Simulation summary

r²SCAN run on Sc3MgPd2 (space group P4/mmm) finished: absorption of a small sphere in water (400 to 700 nm) = 29 μm²/μm³, absorption of a small sphere in water (700 to 1350 nm) = 7.7 μm²/μm³
r²SCAN run on NbMnNi6 (space group P4/mmm) finished: absorption of a small sphere in water (400 to 700 nm) = 8.9 μm²/μm³, absorption of a small sphere in water (700 to 1350 nm) = 2.6 μm²/μm³
r²SCAN run on PdZnAl3 (space group Cmce) finished: absorption of a small sphere in water (400 to 700 nm) = 7.5 μm²/μm³, absorption of a small sphere in water (700 to 1350 nm) = 3.3 μm²/μm³
r²SCAN run on Mo3Cr5 (space group Cmmm) finished: absorption of a small sphere in water (400 to 700 nm) = 6.8 μm²/μm³, absorption of a small sphere in water (700 to 1350 nm) = 2.5 μm²/μm³